Computed values

RuRh2Ga3 intermetallic (P4/mmm, No. 123) by r²SCAN → plasma frequency ω_p 4.8 eV, RMS Fermi speed 0.68 ×10⁶ m/s, D(E_F) including both spins 0.26 per eV per atom, electron-phonon interaction constant λ_el-ph 0.26, transport electron-phonon coupling constant 0.22, λ_tr-weighted median phonon energy 16 meV
cerium nickel palladium phosphide CeNiPdP2 (P4/nmm, No. 129) by HSE → calculated band-gap energy 0.00 eV
Fe2NiSi (F-43m) by r²SCAN → N_3d(E_F) of Fe in states/(eV·Fe atom) 0.38, N_3d(E_F) of Ni in states/(eV·Ni atom) 0.54, N_3p(E_F) of Si in states/(eV·Si atom) 0.23
cesium barium neptunium iodide CsBa2NpI8 (P2/m, No. 10) by r²SCAN+U → per-atom electron population of the occupied Cs(5p) states 6.0, barycentre of the filled part of the Cs 5p band referenced to the valence band edge E_v -7.39 eV, per-atom electron population of the occupied Ba(5p) states 6.0, barycentre of the filled part of the Ba 5p band referenced to the valence band edge E_v -12.76 eV, per-atom electron population of the occupied Np(6d) states 1.8, per-atom electron population of the occupied Np(5f) states 4.2
Ba3CaO4 (Amm2) by r²SCAN → energy above the convex hull 103 meV atom⁻¹, E_coh 5.22 eV/atom, ρ_calc 5.34 g cm⁻³
Al5N3As2 (R3m, No. 160) by GGA-PBEsol → ρ_calc 3.827 g cm⁻³, mean nearest-neighbour (NN) spacing 2.108 Å, a 3.099 Å, unit-cell parameter c 51.14 Å, d_avg (Al site to first-shell neighbours) 2.159 Å
delafossite LaCuO2 (R-3m, No. 166), zirconium replacing lanthanum by HSE → (+/−) thermodynamic transition level above the valence band edge 3.31 eV, (+/−) thermodynamic transition level below the conduction band edge 0.56 eV
In2(CN2)3 (R-3c, No. 167), nitrogen interstitial by r²SCAN with HSE06 band edges (remark: further charges may be stable) → number of unpaired electrons per defect of charge +3 0.00, number of unpaired electrons per defect of charge +2 1, number of unpaired electrons per defect of charge +1 0.00, number of unpaired electrons per defect of charge 0 1, number of unpaired electrons per defect of charge -1 0.00, number of unpaired electrons per defect of charge -3 0.00
chalcopyrite silver gallium sulfide by r²SCAN → calculated band-gap energy 1.54 eV; vs observed: band gap 2.7 eV
Sr3Cu2O4Cl2 (I4/mmm, No. 139) by r²SCAN shifted to the HSE06 gap → static index of refraction (electronic only) 2.12, electronic dielectric constant 4.48, real refractive index (589 nm) 2.27, optical birefringence (λ → ∞) 0.405, birefringence (λ = 589 nm) 0.581, E_onset (direct absorption, α = 1/μm) 3.39 eV
a-C0.95B0.05 (mass density 3.021 g cm⁻³) by r²SCAN+rVV10 (remark: a learned potential made the glass) → E-modulus 662 GPa, average CN 3.71, average bond length d_avg 1.539 Å, ΔE_f 0.600 eV/atom, pressure (p) 1.5 GPa
gallium nitride by DD-r²SCANH with spin-orbit coupling → calculated band-gap energy 3.68 eV; vs observed: band gap 3.44 eV (hexagonal, 298 K)
nickel chromate (P2/c, No. 13) by HSE → calculated minimum direct energy gap 1.77 eV, ρ_calc 5.05 g cm⁻³, signed distance to the hull of all other phases (positive above) 243 meV atom⁻¹
L12 NbRh3(100) on top of cubic PbTe(110), fit 3 by r²SCAN+rVV10 with HSE06 band edges (remark: this method failed a lab check: a barrier's change between two metals on one substrate) → barrier height Φ_Bp 0.578 eV
AuAl intermetallic (P2_1/m, No. 11), (0 0 1)-oriented surface, terminated by half a plane of Al, with Au beneath and, on the other side, terminated by half a plane of Al, with Al and Au beneath by r²SCAN → surface energy averaged over both terminations 1.22 J m-2, mean tensile surface stress averaged over in-plane directions 1.0 N/m
Zn2SnSiN4 (I-4, No. 82) by r²SCAN → rms thermal displacement of Zn atoms parallel to c at 298 K 0.073 Å, Zn RMS displacement ⊥ c at 298 K 0.070 Å, rms thermal displacement of Sn atoms parallel to c at 298 K 0.057 Å, Sn RMS displacement ⊥ c at 298 K 0.059 Å, rms thermal displacement of Si atoms parallel to c at 298 K 0.054 Å, Si RMS displacement ⊥ c at 298 K 0.056 Å
a-HfO2 covered by Ag3Zr by r²SCAN with HSE06 band edges (remark: a learned potential made the glass; doubtful) → barrier height Φ_Bp 4.143 eV
gadolinium yttrium oxide Gd3Y13O24 (C2, No. 5) by r²SCAN and HSE06 → elastic constant C46 -0.1 GPa
barium gold phosphide BaAuP (P6_3/mmc, No. 194) by r²SCAN with spin–orbit coupling (remark: The undoped crystal's own electrons and holes change the coefficient by 10 μV/K or more up to 10²⁰ per cm³ at 300 K, up to 10²⁰ at 600 K and up to 10²⁰ at 900 K, and the second set's often at heavier doping and lower temperature too. Those values, of which some even have their sign reversed, hang on the overlap, and on giving electrons and holes the same relaxation time. r2SCAN can close a real gap) → 300 K conductivity-to-relaxation-time ratio (undoped) 22 ×10¹⁸ per Ω m s, 600 K conductivity-to-relaxation-time ratio (undoped) 25 ×10¹⁸ per Ω m s, 900 K conductivity-to-relaxation-time ratio (undoped) 30 ×10¹⁸ per Ω m s
Sr2CuFeO3S (P4/nmm, No. 129), (0 0 1)-oriented surface, terminated by half a plane of Cu, with S beneath by r²SCAN → on-site magnetic moment μ of the outermost Fe atoms 3.61 Bohr magnetons
Li2NiRh2O6 (C2/m) by r²SCAN+U → spin polarization of the density of states at the Fermi level 100 %
sodium copper niobium sulfide NaCu2NbS4 (Ama2, No. 40) by r²SCAN with spin–orbit coupling → intrinsic Seebeck coefficient along the a axis at 900 K 138 μV K⁻¹, intrinsic Seebeck coefficient along the c axis at 900 K -78 μV K⁻¹
HfSBr (R3m, No. 160) by r²SCAN+rVV10 → shear modulus G 22 GPa, E-modulus 57 GPa
CuMg30MnO32 (P4/mmm) by r²SCAN+U → unsigned quadrupole coupling constant (QCC) of Mn 0.824 MHz, Mn NQR frequency ν_NQR (highest line) 0.247 MHz
ZrB12 (Fm-3m), (211) surface by r²SCAN → surface energy 3.02 J m-2
ScZr2Ru2 (Cmcm) by r²SCAN → shear modulus G 72.9 GPa, E-modulus 187 GPa, transverse contraction ratio 0.28, ρ_calc 7.82 g cm⁻³, bulk modulus under hydrostatic loading 141 GPa, universal anisotropy factor A_U 0.25
magnesium telluride (P4_2/mnm, No. 136), P = 1 GPa by DFT-LDA → mean clamped-ion dielectric constant 5.414, directionally averaged long-wavelength refractive index 2.327, n_e − n_o 0.000
Zr4O2SbS (P-6m2, No. 187) by vdW-DF → density of states within about 0.2 eV of the Fermi energy 0.568 states/eV per atom
Sc2ZrAl6 intermetallic (P6/mmm, No. 191), neutral aluminum-on-zirconium antisite, 54-site supercell, all Δμ = 0 relative to the elemental phases by GGA-PBEsol → E_form 1.51 eV
cesium bismuth bromide (P-3m1, No. 164), (0001)-oriented surface, CsBr3-terminated, with Bi beneath, from the bulk band edges by r²SCAN+rVV10 → surface ionization potential 6.25 eV
RbBS3 (P2_1/c, No. 14), 300 K by r²SCAN → percentage ratio of third-order to harmonic forces under classical thermal sampling 17, Γ_4ph as a percentage of Γ_total for heat-carrying phonons 15, off-diagonal contribution to lattice thermal conductivity in percent 14
Ca2MgNi9 intermetallic (R-3m, No. 166) by r²SCAN → volume magnetization μ_0M 0.25 T, spin polarization of the density of states at the Fermi level -51 %